| crystal | symmetry | method | result |
|---|---|---|---|
| Mn2Al | Fmmm | DFT-HSE06 | calculated energy band gap 0.00 eV |
| P-31m SrSb2O6(10-12) on C2/c BiVO4(010) | - | r2SCAN+rVV10 | work of separation W_sep 1.04 J/m^2; minimum interfacial distance 2.07 Å; interface dipole (ID) 0.251 eV |
| Sc4AsSe3 | Cmmm | DFT-r2SCAN | Vzz at the As nucleus 0.32 ×10²¹ V/m²; EFG asymmetry parameter η at the As site 0.13; magnitude of CQ(As) 2.43 MHz; position of the highest-frequency peak in the arsenic NQR spectrum 1.22 MHz |
| monoclinic TiNiLi2O4 | No. 10 | r2SCAN+U | b-axis hole mass mh,b 0.97 m₀; hole effective mass mh* at 5° from [100] 24 m₀ |